Calculated properties

crystal, space group, method, mass density [g/cc], energy relative to the most stable decomposition products [meV per atom], atomisation energy per atom [eV/atom]
In₂(CH₃)₄(B₁₂H₁₂), "P-1, no. 2", r2SCAN+rVV10, 1.95, 48, 4.15